Formula	Symmetry	Case	Theory	Result
AlGeS	R-3m	at T = 600 K	r²SCAN+rVV10	median velocity of phonons carrying heat along the best-conducting direction 2.5 km s⁻¹; median heat-carrier lifetime in the most thermally conductive direction 10 ps
ZrTiCo	P21/m	-	r²SCAN	Zr 4d electron count per atom (filled states) 3.1; Zr 4d-band center vs. EF (occupied states) -1.86 eV; Ti 3d electron count per atom (filled states) 3.0; Ti 3d-band center vs. EF (occupied states) -1.71 eV; Co 3d electron count per atom (filled states) 7.9; Co 3d-band center vs. EF (occupied states) -2.24 eV
Sn2Cd2Sb3As	C2	-	HSE06	computed Eg 0.15 eV
CaMn2Sb2 (calcium manganese antimonide)	P-3m1	-	r²SCAN+rVV10	convex hull distance ΔE_hull 0.0 meV atom⁻¹; energy of cohesion 3.57 eV per atom; mass per unit volume 5.03 g/cm³; ΔEf with SOC -0.623 eV per atom